Simulation summary

r2SCAN with the coupling to phonons gives Nb3Cu (P4/nmm) (spin-orbit: if heavy) a Sommerfeld constant from r2SCAN with any spin-orbit coupling correction included of 13.75 mJ/(mol K²). Eliashberg theory (on r2SCAN's linear response, with PBEsol's spin-orbit correction) gives Hf3Ti7Ga3Sb3 (P-62m) a Sommerfeld constant from r2SCAN with any spin-orbit coupling correction included of 23.20 mJ/(mol K²), a r2SCAN superconducting critical temperature from the anisotropic Eliashberg equations with any spin–orbit coupling (SOC) correction applied of 0.0 K, an electron-phonon coupling constant λ of 0.27, a T$_c$ (isotropic Migdal–Eliashberg) of 0.0 K, a λ⟨ω²⟩ (r2SCAN, with any SOC correction) of 115 meV² and a r2SCAN logarithmically averaged phonon energy ħω_log, with the spin-orbit coupling correction if any of 16.6 meV. r2SCAN with the coupling to phonons predicts that La2Al7 (P-3m1) has a Sommerfeld constant from r2SCAN with any spin-orbit coupling correction included of 11.53 mJ/(mol K²).